Ag2CO3 in No. 143
functional: PBE+D3
total moment μ_tot: 0.00 μB per formula unit

CsNbN2 in Fd-3m
functional: PBE
total moment μ_tot: 0.00 μB per formula unit